Simulation summary

formula & symmetry & method & result \\
\hline
AuBaGdSe$_3$ & #63 & r2SCAN+rVV10 & size of the spin moment per gadolinium atom with spin-orbit interaction included 6.95 μ_B \\
O$_6$OsPb$_2$Tl$_2$ & #12 & r2SCAN meta-GGA & size of the spin moment per osmium atom with spin-orbit interaction included 0.87 μ_B; net μ$_{spin}$ (SOC) 1.87 μB per formula unit \\
Np$_2$O$_2$Se & #164 & r2SCAN meta-GGA & size of the spin moment per neptunium atom with spin-orbit interaction included 3.15 μ_B \\
GdK$_2$O$_8$RbTa$_2$ & #164 & r2SCAN meta-GGA & size of the spin moment per gadolinium atom with spin-orbit interaction included 6.83 μ_B; net μ$_{spin}$ (SOC) 6.97 μB per formula unit \\